Calculated properties

formula	space group	case	functional	remark	result
L-Mg2NF	-	point defect H_i	r2SCAN with HSE06 band edges	-	(+/-) defect level above the top of the valence band 2.52 eV; (+/-) defect level below the bottom of the conduction band 1.08 eV
Bi2MnSe4 (manganese bismuth selenide)	C2/m, #12	-	HSE06	-	effective mass of holes m_h along the highest-mass direction 0.92 m_0; effective hole mass for density of states calculations 0.70 m_0; VB effective density of states at 300 K 1.5e+19 per cm³
MnPt3O6	Cmmm, #65	-	r2SCAN+U	-	Néel temperature 26 K; T_MF 47 K; Curie–Weiss temperature -55 K; magnon bandwidth W 4.9 meV; maximum spin wave speed c_max 2.0 km/s; lowest magnon velocity 1.3 km/s
Rh5B4	P63/mmc	(0001) surface, ending in Rh over B	r²SCAN	-	surface energy γ 1.8 J m⁻²
Co4Ni2Zn2C	P4/mmm, #123	-	optPBE-vdW	doubtful: it includes the strain energy of another functional's geometry	mixing energy relative to Ni6Zn2C and Co6Zn2C in the P4/mmm structure 12.02 meV/atom
Pd2Ag3Au6	C2/m, #12	-	r²SCAN	-	intensity reflection coefficient at 450 nm 50 %; intensity reflection coefficient at 550 nm 57 %; intensity reflection coefficient at 633 nm 64 %; intensity reflection coefficient at 650 nm 66 %
ZnGaAlTe4	I-4, #82	-	r2SCAN+rVV10 and r2SCAN	signs depend on the cell's orientation	piezoelectric strain constant d14 1.6 pC/N; piezoelectric strain constant d15 0.7 pC/N; piezoelectric strain constant d31 0.4 pC/N; piezoelectric strain constant d36 2.0 pC/N
K2Pd2UTe4	C2/m	-	r2SCAN+rVV10	-	magnetic moment per atom 0.0 μB per atom
PdPtAg	P3m1, #156	-	r²SCAN	-	real permittivity ε′ at 633 nm -13; imaginary part of the relative permittivity at 633 nm 16
Mn(AsF6)2 (manganese(II) hexafluoroarsenate)	I-42d, #122	-	r2SCAN+U shifted to the HSE06 gap	-	refractive index at 589 nm (E ⊥ c) 1.41; real part of the refractive index for E ∥ c at 589 nm 1.42
CsRbPaBr6	P-31c, #163	-	r2SCAN+rVV10 shifted to the HSE06 gap	-	refractive index at 589 nm (E ⊥ c) 1.69; real part of the refractive index for E ∥ c at 589 nm 1.67
Sb2TeS2	R-3m	-	AMSET without the carriers' screening of phonons (r2SCAN's bands fitted to HSE06's, with spin-orbit coupling)	-	relative contribution of polar optical phonons to electron scattering in the pure crystal at 600 K 90 %; n-type power factor anisotropy at 600 K (AMSET, best-axis peak over worst-axis value at the same doping) 3.2; peak n-type thermoelectric power factor S²σ at 600 K along the most favorable axis, from AMSET 22.5 μW/(cm K²); σ (AMSET, n_e = 10¹⁹ cm⁻³, T = 600 K) 67 S/cm; μ_e (n = 10¹⁹ cm⁻³, 600 K, AMSET) 42 cm2/V·s
KZr2In3	I4/mmm	-	r2SCAN+rVV10	-	bulk modulus 18 GPa
Mg6ZrSn	Amm2, #38	-	r²SCAN	-	heat of formation -0.1 eV/atom
Mg3In2Se6	R3, #146	(11-20) surface plane, MgSe termination above Mg2Se2, from the bulk band edges	HSE06	-	conduction band minimum below the vacuum level 4.2 eV
TlFeTiS3	P-1, #2	-	r²SCAN	-	electron effective mass m_e* at 17° from a 1.7 m_0; conduction-band effective mass 20° off the ac-plane normal 4.2 m_0; m_e* at 23° from [10−1] 7.1 m_0